amorphous Ga<sub>13</sub>Si<sub>7</sub>Sb<sub>50</sub>S<sub>30</sub> (at.%) by r²SCAN+rVV10 (remark: a learned potential made the glass; the alloy has partly unmixed; this method failed its lab check; its conductivities tend to be low) → Allen-Feldman thermal conductivity (100 K) 0.143 W/(m K), Allen-Feldman thermal conductivity (150 K) 0.152 W/(m K), Allen-Feldman thermal conductivity (200 K) 0.156 W/(m K), Allen-Feldman thermal conductivity (250 K) 0.158 W/(m K), Allen-Feldman thermal conductivity (400 K) 0.160 W/(m K), Allen-Feldman thermal conductivity (500 K) 0.161 W/(m K)
amorphous C<sub>42</sub>H<sub>5</sub>N<sub>28</sub>Si<sub>25</sub> (2.903 g/cc) by r²SCAN+rVV10 (remark: a learned potential made the glass; the alloy has partly unmixed; this method failed its lab check; its conductivities tend to be low) → Allen-Feldman thermal conductivity (100 K) 0.486 W/(m K), Allen-Feldman thermal conductivity (150 K) 0.819 W/(m K), Allen-Feldman thermal conductivity (200 K) 1.09 W/(m K), Allen-Feldman thermal conductivity (250 K) 1.29 W/(m K), Allen-Feldman thermal conductivity (400 K) 1.66 W/(m K), Allen-Feldman thermal conductivity (500 K) 1.79 W/(m K)